First-principles data

According to PBEsol+DMFT, tetragonal MgCoB [P4/nmm, No. 129] has a Sommerfeld coefficient of 1.722 mJ/(mol K²).

At the r2SCAN meta-GGA level, tetragonal Mn$_{3}$Au$_{4}$ [I4/mmm, No. 139] shows an energy above the convex hull of 36 meV per atom, an E$_{coh}$ of 3.63 eV per atom, a density of states at the Fermi level of 0.38 per eV per atom, an unrenormalized Sommerfeld coefficient γ$_{0}$ of 6.30 mJ/(mol K²), a crystallographic density D$_{x}$ of 13.63 g/cm3 and a heat of formation with spin-orbit effects included of -0.309 eV per atom.

According to r2SCAN meta-GGA, monoclinic Co$_{3}$Sn$_{4}$ [C2/m, No. 12] has an energy above the convex hull of 70 meV per atom, an E$_{coh}$ of 3.82 eV per atom, a density of states at the Fermi level of 0.49 per eV per atom, an unrenormalized Sommerfeld coefficient γ$_{0}$ of 8.12 mJ/(mol K²), a crystallographic density D$_{x}$ of 8.62 g/cm3 and a heat of formation with spin-orbit effects included of 0.072 eV per atom.

At the r2SCAN+rVV10 level, tetragonal Sr$_{5}$PbP$_{2}$ [I4/mcm, No. 140] shows an energy above the convex hull of 0.0 meV per atom, an E$_{coh}$ of 3.56 eV per atom, a density of states at the Fermi level of 0.04 per eV per atom, an unrenormalized Sommerfeld coefficient γ$_{0}$ of 0.72 mJ/(mol K²), a crystallographic density D$_{x}$ of 4.48 g/cm3 and a heat of formation with spin-orbit effects included of -1.081 eV per atom.